Calculated properties

When the TiTe<sub>2</sub>/single-layer MoSe<sub>2</sub> junction is calculated with r2SCAN+rVV10 with HSE06 band edges (remark: this method failed a lab check: a barrier's change between two contacts, against spectra), the Schottky barrier to the conduction band is 1.142 eV and the Schottky barrier to the valence band is 0.663 eV.

When Al/Si junction, Al(001) on Si(001), with substitutional Sb on the Si site at the interface (1.69×10¹⁴ cm⁻²) is calculated with r2SCAN meta-GGA (remark: a lone dopant may differ; an idealized interface; this method failed its lab check), the n-type SBH is 0.48 eV and the φ<sub>B</sub>,p is 0.30 eV.